DFT results

Calculations on rhombohedral RbNa₂Au₃BiP (R3m) with PBEsol yield a volume of the unit cell (hexagonal axes, 24 atoms) of 611.6 Å³ and a volume per atom of 25.48 Å³.

With PET-OMat-S (machine-learned potential), we obtain for orthorhombic AlIn₃PAsSb₂ (Amm2) a volume of the unit cell of 487.3 Å³, a number of atoms in the cell of 16 and a volume per atom of 30.46 Å³.

With r2SCAN, we obtain for cubic perovskite BaTiO₃ a volume of the unit cell (5 atoms) of 63.88 Å³.

With BLYP, we obtain for rhombohedral Tl₃AsSe₃ (R3m) (remark: it relaxed far from the starting structure) a volume of the unit cell (hexagonal axes) of 852.6 Å³ and a number of formula units Z of 3.

With r2SCAN+D3(BJ), we obtain for monoclinic Hf₂ZrS₄Te₂ (C2/m) a volume of the unit cell (Z = 2) of 472.1 Å³.

With PBEsol, we obtain for tetragonal Ni₄Zn₃Ga (I4/mmm) a volume of the unit cell (16 atoms) of 185.0 Å³.

Calculations on Ag4Au3Zn (P4/mmm) with r2SCAN yield a volume of the unit cell of 135.6 Å³ and a number of atoms in the cell of 8.

Calculations on orthorhombic Mn₅Ni (Amm2) with SevenNet-0 (machine-learned potential) yield a volume of the unit cell (Z = 2) of 131.6 Å³.

Calculations on Y3Co4Ni2 (P-6m2) with r2SCAN yield a volume of the unit cell of 314.5 Å³ and a number of formula units Z of 2.

With PBE, we obtain for rhombohedral Li₆TeO₆ (R3̄) a volume of the unit cell (hexagonal axes) of 396.8 Å³, a number of atoms in the cell of 39 and a volume per atom of 10.18 Å³.

With HSE06+D3, we obtain for zincblende CdSe (F4̄3m) a volume of the unit cell of 221.7 Å³ and a number of atoms in the cell of 8.

Calculations on ZrNiCu2 (Pnma) with r2SCAN yield a volume of the unit cell of 222.9 Å³, a number of atoms in the cell of 16 and a volume per atom of 13.93 Å³.

With LDA, we obtain for tetragonal SrFeCO₂ (P4/mmm) a volume of the unit cell (5 atoms) of 55.28 Å³ and a volume per atom of 11.06 Å³.

Calculations on cubic CaPb₃ (Pm3̄m) with PET-OMAD-S (machine-learned potential) yield a volume of the unit cell (Z = 1) of 115.0 Å³.

Calculations on Cr3AsF12 (Im-3m) with PBE+U yield a volume of the unit cell of 489.6 Å³, a number of formula units Z of 2 and a volume per atom of 15.30 Å³.

With r2SCAN+U, we obtain for K2MnV2O7 (P-421m) a volume of the unit cell (24 atoms) of 409.4 Å³ and a volume per atom of 17.06 Å³.